Calculated properties

Compound; Space group; Theory; Result
Zr3Pd4Bi4; I-42m; r2SCAN; "volume of the conventional unit cell 534.4 Å³; number of atoms in the cell 22"
HfMo2; Fd-3m; PBEsol; "volume of the conventional unit cell (24 atoms) 420.9 Å³; volume per atom 17.54 Å³"
cubic CsPbCl3; -; r2SCAN; "volume of the conventional unit cell 182.6 Å³; number of formula units Z 1"
HfZr3O8; C2/m; SevenNet-l3i5+D3(BJ) (machine-learned potential); "volume of the conventional unit cell 311.9 Å³; number of formula units Z 2"